DFT results

## P2-type sodium cobalt oxide
r²SCAN+U results
bulk over shear modulus: 1.63
longitudinal sound speed: 7.55 km/s
transverse sound speed: 4.39 km/s
mean sound speed: 4.87 km/s
Debye temperature: 688 K
minimum lattice thermal conductivity: 2.0 W/(m K)

## monoclinic Hg4SiS6 in Cc, #9
r2SCAN results
bulk over shear modulus: 2.28
longitudinal sound speed: 3.14 km/s
transverse sound speed: 1.65 km/s
mean sound speed: 1.85 km/s
Debye temperature: 191 K
minimum lattice thermal conductivity: 0.43 W/(m K)

## rhombohedral Cu3PtO6 in R3, #146
r2SCAN results
bulk over shear modulus: 3.09
longitudinal sound speed: 6.04 km/s
transverse sound speed: 2.87 km/s
mean sound speed: 3.23 km/s
Debye temperature: 446 K
minimum lattice thermal conductivity: 1.4 W/(m K)

## La2Rh4GaSb3 in P-4m2
r2SCAN results
remark: metallic, and in good metals electrons carry most of the heat
bulk over shear modulus: 3.41
longitudinal sound speed: 4.42 km/s
transverse sound speed: 2.03 km/s
mean sound speed: 2.29 km/s
Debye temperature: 247 K
minimum lattice thermal conductivity: 0.62 W/(m K)

## orthorhombic AgScSe2 in P212121, #19
r2SCAN results
bulk over shear modulus: 2.59
longitudinal sound speed: 4.11 km/s
transverse sound speed: 2.07 km/s
mean sound speed: 2.32 km/s
Debye temperature: 246 K
minimum lattice thermal conductivity: 0.58 W/(m K)

## monoclinic Sr3Au2Ge4 in C2/m, #12
r2SCAN results
remark: metallic, and in good metals electrons carry most of the heat
bulk over shear modulus: 1.69
longitudinal sound speed: 3.90 km/s
transverse sound speed: 2.24 km/s
mean sound speed: 2.49 km/s
Debye temperature: 252 K
minimum lattice thermal conductivity: 0.54 W/(m K)

## Sm2OS2 in P21/c
r2SCAN results
bulk over shear modulus: 2.16
longitudinal sound speed: 4.96 km/s
transverse sound speed: 2.65 km/s
mean sound speed: 2.96 km/s
Debye temperature: 322 K
minimum lattice thermal conductivity: 0.76 W/(m K)

## triclinic C14H18N4O12Zn in P-1, #2
r²SCAN+rVV10 results
bulk over shear modulus: 2.33
longitudinal sound speed: 4.05 km/s
transverse sound speed: 2.12 km/s
mean sound speed: 2.37 km/s
Debye temperature: 340 K
minimum lattice thermal conductivity: 1.1 W/(m K)